HSE06+D3 gives SnBiO2Br (I4mm, tetragonal) (remark: with spin-orbit coupling) a ΔE vs. competing phases of 111 meV per atom. r²SCAN+U+rVV10 gives CoSb2S2O4F12 (P-1) a ΔE vs. competing phases of 20 meV per atom. r²SCAN gives WRuIr2Pt (C2/m) a ΔE vs. competing phases of 23 meV per atom and a N(E_F) of 0.64 per eV per atom.